Q: What does DFT (r2SCAN) give for the vanadium molybdenum boride VMo5B4 in P4/m?
A: The states at the Fermi level per eV per atom of its element (V 3d) is 0.91, the states at the Fermi level per eV per atom of its element (Mo 4d) is 0.61 and the states at the Fermi level per eV per atom of its element (B 2p) is 0.084.

Q: What does r2SCAN+U give for Cr4Cu8Ge7O24 in P2/m?
A: The energy of formation is -1.60 eV per atom.

Q: What does DFT (r2SCAN) give for the Au-Ag-Zn compound AuAg2Zn in I4/mmm?
A: The energy of formation is -0.09 eV per atom.

Q: What does DFT (r2SCAN) give for Hf4NiPt3 in Pm?
A: The shear modulus is 53.2 GPa, the Young's modulus is 145 GPa, the Poisson ratio is 0.37, the density is 15.6 g/cm³, the hydrostatic bulk modulus is 180 GPa and the universal anisotropy index is 0.82.

Q: What does r2SCAN+SOC give for mobile electrons in AlZnAsS in R3m?
A: The Seebeck coefficient at 900 K (doping 1e+18 per cm³) is -443 μV/K, the Seebeck coefficient at 900 K (doping 1e+19 per cm³) is -252 μV/K and the Seebeck coefficient at 900 K (doping 1e+20 per cm³) is -116 μV/K.

Task: estimate the r2SCAN, with independent particles result for B2 CdLa.
Answer: film's extinction coefficient k at 365 nm 2.14 and film's refractive index n at 365 nm 1.48

Task: estimate the r2SCAN+rVV10 result for the radium strontium selenide Ra2SrSe3 in P-3m1.
Answer: electron density of states mass 1.0 m_e, effective density of conduction states at 300 K 2.6e+19 per cm³, distance to the next conduction band 1.35 eV, hole mass 0.99 m_e, hole density of states mass 1.4 m_e and effective density of valence states at 300 K 4.2e+19 per cm³

Task: estimate the hybrid DFT (HSE06) result for GdPS4 in I4_1/acd.
Answer: theoretical band gap 3.28 eV

Q: What does PET-OMat-S (machine-learned potential) give for Hg4SiGe3Te4 in P3m1 (-1.5% biaxial strain in the (0001) plane)?
A: The lowest optical phonon at the zone centre (negative if imaginary) is 32.59 cm⁻¹.

Task: estimate the DFT (PBEsol) result for SnBa3S4O in R3m.
Answer: lowest optical phonon at the zone centre (negative if imaginary) 43.20 cm⁻¹, mean electronic relative permittivity 5.137, long-wavelength refractive index (mean over directions) 2.266 and birefringence (extraordinary less ordinary index) -0.229

Q: What does hybrid DFT (HSE06) give for CoO2H2 in C2/m?
A: The sizes of the largest moments within atomic spheres (Co) is 2.65 μB.

Q: What does r2SCAN+rVV10 give for the Y-Bi compound Y5Bi3 in Pnma?
A: The shear modulus is 34.5 GPa, the Young's modulus is 87.4 GPa, the Poisson ratio is 0.27, the density is 7.60 g/cm³, the hydrostatic bulk modulus is 62.7 GPa and the universal anisotropy index is 0.07.

Q: What does DFT (r2SCAN) give for Co5NiGeSi in Pmmn?
A: The volume is 10.9 Å³ per atom.

Q: What does hybrid DFT (HSE06) give for Cl migration by the vacancy mechanism in Y2O3 (bixbyite, on O's site, paired with a vacancy of O, charge +3) (remark: this method missed its lab check)?
A: The migration barrier (in all three dimensions) is 1.76 eV.

Q: What does r2SCAN+rVV10 give for a (210) slab of cadmium zinc selenide CdZn3Se4 in Pmn2_1?
A: The surface energy is 0.48 J/m².

Q: What does hybrid DFT (HSE06) give for the (010) surface of ZnScInSe3 in Cmcm (ending in half a plane of In over 2 Se, from the bulk band edges)?
A: The surface electron affinity is 2.79 eV.

Task: estimate the DFT (r2SCAN) result for IrPt2 in P63/mmc.
Answer: ratio of the second-greatest to the greatest of the three principal plasma energies 1, share of sunlight that a flat surface absorbs 20 %, transmittance of daylight through a film 10 nm thick 16 %, plasmonic quality −ε1/ε2 at 633 nm 1.12, reflectance at 633 nm 79 % and contrast of the reflectance between polarisations at 633 nm 5 points

Q: What does DFT (r2SCAN) give for the calcium bismuth oxide CaBiO3 in C2/c?
A: The nearest neighbours (Bi–O) is 2.10 Å and the nearest neighbours (Ca–O) is 2.33 Å.

Q: What does hybrid DFT (HSE06) give for the calcium nickel oxide CaNiO2 in Pmmn (at 2 GPa)?
A: The theoretical band gap is 3.55 eV.

Task: estimate the DFT (r2SCAN) result for the La-Ru-Ag compound La4Ru2Ag5 in P2/m.
Answer: electrons per atom (filled shells, Ag 4d) 9.8 and band centre from the Fermi level (filled shells, Ag 4d) -4.98 eV

Task: estimate the r2SCAN+rVV10 result for K4TlCl5 in Immm.
Answer: nearest neighbours (K–Cl) 3.10 Å and nearest neighbours (Tl–Cl) 3.13 Å

Q: What does DFT (r2SCAN) give for the niobium vanadium carbide Nb2V2C3 in C2/m?
A: The highest phonon frequency is 721 cm-1, the mean phonon frequency is 407 cm-1, the Debye temperature of the mean phonon frequency is 781 K, the widest phonon gap is 202 cm-1, the zero point energy is 75.7 meV/atom and the isochoric specific heat at 298 K is 0.387 J/(g K).

Q: What does DFT (r2SCAN) give for the GeSi7(111) surface in P-43m (remark: may be polar)?
A: The surface energy is 1.62 J/m².

Task: estimate the r2SCAN+rVV10 result for the La-Bi compound La3Bi7 in Cmmm.
Answer: permittivity at 633 nm (ε1) -4.9 and permittivity at 633 nm (ε2) 22